Simulation summary

ZrNBr (space group R-3m) was studied in PET-OMat-S+D3(BJ) (machine-learned potential), where its unit cell volume (hexagonal axes) equals 334.6 Å³ and its number of atoms in the cell equals 18.
Within r2SCAN, La2Pt4Zn3Sn intermetallic (space group P-4m2) is found to have a unit-cell volume of 200.8 Å³ and a number of formula units Z of 1.
the zinc indium tin antimonide ZnIn2SnSb4 (space group I-42m) was studied in r2SCANh, where its unit-cell volume (Z = 2) equals 529.8 Å³ and its volume per atom equals 33.11 Å³.
Within r2SCAN, CaGeN2 (space group Pna21) is found to have a cell volume of 217.0 Å³ and a number of formula units Z of 4.
the zirconium nickel telluride Zr6NiTe2 (space group P-62m) was studied in r2SCAN, where its unit-cell volume (Z = 1) equals 191.3 Å³ and its volume per atom equals 21.26 Å³.
Within SevenNet-0 (machine-learned potential), CuAu-ordered Ga2PAs is found to have a unit cell volume of 88.57 Å³ and a number of formula units Z of 1.
Within r2SCAN, Ag2NbVS4 (space group P-6m2) is found to have a unit cell volume of 147.5 Å³ and a number of formula units Z of 1.
Within r2SCAN+rVV10, Si3BP5 (space group P222) is found to have a unit cell volume of 1212 Å³ and a number of formula units Z of 8.